Crystal	Space group	Case	Theory	Remark	Result
F (fluorine)	P6_3/m	at 2 gigapascals	HSE06+D3	without LO-TO splitting	highest optical phonon frequency at Γ 1105 cm-1
Zr2NbB6	P6/mmm	-	r²SCAN	-	absorption cross section per particle volume (C_abs/V) for a small sphere immersed in water, 400 to 700 nm 16 μm²/μm³; absorption cross section per particle volume (C_abs/V) for a small sphere immersed in water, 700 to 1350 nm 7.0 μm²/μm³